{"formula": "barium aluminum telluride (BaAl2Te4)", "sg": "#125", "case": "Ba vacancy (V_Ba)", "xc": "r2SCAN+rVV10 with HSE06 band edges", "number of unpaired electrons in the 0 charge state": 0.00, "number of unpaired electrons in the -1 charge state": 1, "number of unpaired electrons in the -2 charge state": 0.00}
{"formula": "AgCu2NbSe4", "sg": "P-42m", "case": "interstitial Se", "xc": "r2SCAN+rVV10 with HSE06 band edges", "(+/0) donor level above the valence band [eV]": 0.37, "(+/0) donor level below the conduction band [eV]": 1.65, "(0/-) acceptor level above the valence band [eV]": 1.96, "(0/-) acceptor level below the conduction band [eV]": 0.06}
{"formula": "CaLaPd2As2", "sg": "P-3m1", "case": "+1.2% uniaxial strain along [11-20]", "xc": "DFT-PBEsol", "remark": "without LO-TO splitting", "ω_max(Γ) [cm^-1]": 227}
{"formula": "Os-Sn compound Os2Sn3", "sg": "#60", "xc": "MPB, on r2SCAN with the gap of HSE06", "remark": "the shortest wavelength that was tried", "min. wavelength for anomalous dispersion (negative β_2) in a waveguide [nm]": 2011}
{"formula": "C12H18O2S", "sg": "#5", "xc": "r2SCAN+rVV10 shifted to the HSE06 gap", "photon energy at which the direct absorption coefficient reaches 1 μm⁻¹ [eV]": 4.67, "calculated absorption threshold measured from the band-gap energy [eV]": 0.08, "photon energy at which the direct absorption coefficient reaches 10 μm⁻¹ [eV]": 5.26, "linear absorption coefficient (direct transitions, 589 nm) [per μm]": 0.00, "maximum theoretical PV efficiency for a 0.5-micrometer-thick absorber (direct absorption only) [%]": 0.0}
{"formula": "CdSbO2F", "sg": "#11", "xc": "rev-vdW-DF2", "formation energy from the elements [eV per atom]": -1.68}
{"formula": "Hf5S7Se3", "sg": "#8", "case": "2D form, 1 layer", "xc": "r2SCAN+D3(BJ)", "energy of cleavage [J m⁻²]": 0.33}
{"formula": "NaSrNpBr6", "sg": "P-31c", "xc": "r2SCAN+rVV10 shifted to the HSE06 gap", "n_o(589 nm)": 1.77, "c-axis refractive index at 589 nm": 1.75}
{"formula": "Ba2Cu7(AsO4)6", "sg": "P-1", "xc": "DFT-r2SCAN", "constant-volume specific heat capacity at 298 K [J/(g K)]": 0.469}
{"formula": "Ni8As2P", "sg": "#12", "xc": "DFT-r2SCAN", "11 component of the elastic stiffness tensor in Voigt notation [GPa]": 263, "12 component of the elastic stiffness tensor in Voigt notation [GPa]": 144, "13 component of the elastic stiffness tensor in Voigt notation [GPa]": 138, "22 component of the elastic stiffness tensor in Voigt notation [GPa]": 308, "23 component of the elastic stiffness tensor in Voigt notation [GPa]": 173, "33 component of the elastic stiffness tensor in Voigt notation [GPa]": 267}
{"formula": "AsO2", "sg": "#62", "case": "O vacancy (V_O), site 4c at 0.41 0.25 0.44, in the growth that favours it most", "xc": "r2SCAN+rVV10 with HSE06 band edges", "remark": "further charges may be stable; From another starting structure this defect rearranged the whole cell, so a lower form exists, its energies are upper limits, and its levels may be wrong", "formation energy ΔE_f with the Fermi level at the center of the bandgap [eV]": 0.33}
{"formula": "Ru-Sn compound RuSn2", "sg": "#140", "xc": "DFT-r2SCAN", "centroid of the Ru-projected phonon DOS [cm^-1]": 136, "centroid of the Sn-projected phonon DOS [cm^-1]": 121}
{"formula": "Li2In2GeS6", "sg": "Cc", "case": "(111) surface", "xc": "r2SCAN+rVV10", "surface energy γ [J m⁻²]": 0.52}
{"formula": "Cu2HgGeS3Te", "sg": "#8", "xc": "DFT-PBEsol", "formation energy from the elements [eV per atom]": -0.25}
{"formula": "InGa2Al3P6", "sg": "P3m1", "case": "neutral In vacancy, 48-atom cell, from the pure elements", "xc": "r2SCAN+rVV10", "remark": "doubtful", "E_form [eV]": 3.85}
{"formula": "Ag6SeSCl2", "sg": "#1", "xc": "DFT-r2SCAN", "avg. Bader charge (Ag) [e]": 0.42, "avg. Bader charge (Se) [e]": -0.55, "avg. Bader charge (S) [e]": -0.70, "avg. Bader charge (Cl) [e]": -0.62}